Simulation summary

## monoclinic Ga2Al6N6AsP (No. 8)
SevenNet-l3i5 (machine-learned potential) results
unit cell volume (32 atoms): 419.2 Å³

## ZnSn3O7 (Pmn21)
r²SCAN results
unit cell volume: 263.8 Å³
number of atoms in the cell: 22
volume per atom: 11.99 Å³

## zinc-blende Si0.5Sn0.5
CHGNet 0.3.0 (machine-learned potential) results
unit cell volume: 222.3 Å³
number of atoms in the cell: 8

## VNbN (P3m1)
GGA-PBEsol results
unit cell volume: 35.77 Å³
number of atoms in the cell: 3